Simulation summary

Task: estimate the r²SCAN result for Ag7BiF12 [R-3].
Answer: shortest Ag–F distance 2.16 Å and shortest Bi–F distance 2.27 Å

Q: What does r²SCAN+rVV10 give for Y6SiTe5 [C2/m]?
A: The single-crystal elastic constant C11 is 109 GPa, the single-crystal elastic constant C12 is 36.2 GPa, the single-crystal elastic constant C13 is 48.6 GPa, the single-crystal elastic constant C22 is 108 GPa, the single-crystal elastic constant C23 is 49.1 GPa and the single-crystal elastic constant C33 is 95.4 GPa.

Q: What does HSE give for the O self-interstitial in Pb2B2O5 [P1]?
A: The transition level ε(0/2-) measured from the VBM is 1.81 eV and the transition level ε(0/2-) measured down from the CBM is 1.95 eV.

Task: estimate the PET-MAD-S 1.6 (machine-learned potential) result for T′-phase lanthanum cuprate (biaxial ε∥ = +1%, (110) plane).
Answer: lowest optical phonon frequency at Γ (imaginary shown as negative) 114.9 1/cm

Task: estimate the PBEsol + SOC result for Hf4BiAsP2 [P-6m2].
Answer: energy below which phonons contribute half of the electrical resistivity at 77 K 13 meV

Q: What does r²SCAN give for Ca3Ag8Zn3 [Immm]?
A: The CIE L* is 91, the CIE 1976 a* coordinate is 0.00, the b* is 3 and the C* value in CIELAB color space is 3.

Q: What does r²SCAN shifted to the HSE06 gap give for RbRhF4 [C2/c]?
A: The absorption threshold for vertical transitions at α = 1 μm⁻¹ is 3.11 eV, the computed onset–gap separation (E_onset − E_gap) is 0.11 eV, the absorption threshold for vertical transitions at α = 10 μm⁻¹ is 3.71 eV, the 589 nm absorption coefficient due to k-conserving transitions is 0.00 per μm and the ideal solar cell efficiency η (thickness L = 0.5 μm, direct absorption) is 3.3 %.

Q: What does r²SCAN+rVV10 give for SrCaBi2 [P4/mmm]?
A: The principal EFG component Vzz at the Sr site is -2.46 ×10²¹ V/m², the EFG asymmetry parameter η at the Sr site is 0.00, the absolute value of eQV_zz/h at the strontium nucleus is 18.1 MHz, the highest nuclear quadrupole resonance frequency of strontium is 3.02 MHz, the principal EFG component Vzz at the Ca site is -0.83 ×10²¹ V/m² and the EFG asymmetry parameter η at the Ca site is 0.00.